Simulation summary

When Na4MnO4 (P-1) is calculated with r2SCAN+U, the E_above_hull is 27 meV/atom and the density ρ is 2.93 g/cm3.